When the neutral La self-interstitial in La₄BiAsSe₂ in P2/m, No. 10 (32-atom supercell, referenced to the pure elements) is calculated with PET-MAD-S 1.6 (machine-learned potential), the E_form is 3.58 eV.
When a neutral Pt-on-Si antisite (site 2 of 3) in Ca2RuPt3Si4 in P-4m2 (30-atom cell, from the pure elements) is calculated with DFT (r2SCAN), the E_form is 0.77 eV.
We ran DFT (r2SCAN) on a neutral Ag-site vacancy in TiAg₃Zn₁₂ in P4/mmm, No. 123 (Ag-rich growth, Wyckoff site 1b at x = 0, y = 0, z = 0.5) and found that its E_form is 0.11 eV.
We ran MACE-MPA-0 (machine-learned potential) on a neutral Ga-site vacancy (site 2 of 2) in GaAl₃As₄ in R3m, No. 160 (48-atom supercell, referenced to the pure elements) and found that its E_form is 2.72 eV.
When a neutral Ge-site vacancy in GeTe in Pnma, No. 62 (under germanium-rich conditions) is calculated with r2SCAN+rVV10, the E_form is 0.61 eV.
We ran r2SCAN+U on a neutral O-site vacancy in Na₂CoP₂O₇ in P4̄2₁m, No. 113 (under oxygen-rich conditions) and found that its E_form is 4.44 eV.
We ran DFT-PBEsol on a neutral Cu-on-La antisite defect (15-fold site) in La₃Fe₂Cu₂Si₄ in Immm, No. 71 (33-atom supercell, referenced to the pure elements) and found that its E_form is 3.70 eV.
When a neutral Ga-on-Sb antisite defect (site 2 of 7) in GaAl₆Sb₇ in R3m, No. 160 (42-atom supercell, referenced to the pure elements) is calculated with DFT (LDA) (remark: doubtful: it includes the strain energy of another functional's geometry), the E_form is 2.03 eV.
We ran PET-OMat-S (machine-learned potential) on the neutral Si self-interstitial in Si₆C in R3m, No. 160 (42-site supercell, μ_Si at the Si-rich limit) and found that its E_form is 0.51 eV.
When a neutral B-site vacancy in Hf₃B₂Bi in P6₃/mmc, No. 194 (36-atom supercell, referenced to the pure elements) is calculated with hybrid DFT (HSE06) (remark: doubtful: it includes the strain energy of another functional's geometry), the E_form is 1.50 eV.
We ran DFT (r2SCAN) on a neutral Ir-site vacancy in La₅Ir₂ in C2/c, No. 15 (under iridium-rich conditions) and found that its E_form is 2.42 eV.
When a neutral Pd vacancy in Li2Pd in P6/mmm (Pd-rich) is calculated with DFT (r2SCAN) (remark: Another defect let the crystal relax to a form that is 4 meV per atom lower, so the crystal may be unstable, though in a metal so small a gain may come from the sampling of k-points), the E_form is 1.83 eV.